DFT results

r²SCAN predicts that CaNa₂O₁₂P₄ [P4/nbm, tetragonal] has a principal EFG component Vzz at the Na site of 1.81 ×10²¹ V/m², an EFG asymmetry parameter η at the Na site of 0.55, a Na quadrupolar coupling magnitude of 4.56 MHz, a position of the highest-frequency peak in the sodium NQR spectrum of 2.39 MHz, a principal EFG component Vzz at the Ca site of 0.52 ×10²¹ V/m² and an EFG asymmetry parameter η at the Ca site of 0.00. PBEsol + SOC gives Co₂PdTe₄ [Fd-3m, cubic] a resistivity temperature coefficient α at room temperature of 0.36 % per K, an electrical resistivity at 77 K of 9.0 micro-ohm cm, an electrical resistivity ρ at room temperature of a 8 nm wire oriented along the most favourable of the three axes of 89 micro-ohm cm, a current-weighted average electron MFP ⟨ℓ⟩ at room temperature of 7.8 nm, a Drude scattering time τ at room temperature of 16 fs and an electronic part of the thermal conductivity at room temperature derived from the electrical resistivity via the W–F law of 13 W m-1 K-1. LDA gives the (100) surface of Rb2SiH5F [I4mm] (11.4 Å film) a VBM depth below vacuum of 4.36 eV. r2SCAN with HSE06 band edges predicts that an Ag_{In} center in GaInO₄Zn [R3m, rhombohedral] has a double acceptor level (2−/−) above Ev of 2.93 eV and a double acceptor level (2−/−) below Ec of 0.08 eV. r2SCAN+rVV10 predicts that La₄PSe₂Sn [P2/m, monoclinic] has a C46 of 20.2 GPa. BLYP predicts that PtBiTe [Pmn21] has an atomic volume of 29.0 Å³/atom. r²SCAN gives O₄PbRb₂Zn [I-4, tetragonal] a nearest-neighbour bond length d(Zn–O) of 1.96 Å, a nearest-neighbour bond length d(Pb–O) of 2.08 Å and a nearest-neighbour bond length d(Rb–O) of 2.84 Å. r²SCAN gives GeLaPt [P-6m2, hexagonal] an interband part of Im ε(ω) at a photon energy of 3 eV of 8.6 and an interband part of Im ε(ω) at a photon energy of 5 eV of 7.9. HSE06 + SOC predicts that holes in Cd2P3Cl [C2/c] has a thermoelectric power at room temperature and a carrier density of 1e+18 cm⁻³ of 475 μV K⁻¹, a thermoelectric power at room temperature and a carrier density of 1e+19 cm⁻³ of 281 μV K⁻¹, a thermoelectric power at room temperature and a carrier density of 1e+20 cm⁻³ of 115 μV K⁻¹ and a thermoelectric power at room temperature and a carrier density of 1e+21 cm⁻³ of 46 μV K⁻¹. MACE-MPA-0 (machine-learned potential) predicts that PbRh₅ [R32, rhombohedral] has an elastic stiffness c44 of 51.44 GPa, a ν_VRH of 0.352, an aggregate compressional wave velocity VP of 4.667 km s⁻¹, a polycrystalline transverse sound velocity of 2.229 km s⁻¹ and a Debye temperature from elastic constants of 300.4 K. r²SCAN gives the NiOZr₃ (001) surface [Cmcm, orthorhombic] (terminated by O over Zr) an electron work function of 3.22 eV. r2SCAN+D4 predicts that Ge₂Te₃ [P-31m, trigonal] has a G-modulus of 12 GPa and a tensile modulus of 33 GPa.